Simulation summary

We ran r2SCAN+U on MnGa2TeO8 in Cmmm, #65 and found that its average phonon frequency of the Mn atoms is 343 cm-1, its average phonon frequency of the Ga atoms is 228 cm-1, its average phonon frequency of the Te atoms is 261 cm-1 and its average phonon frequency of the O atoms is 492 cm-1.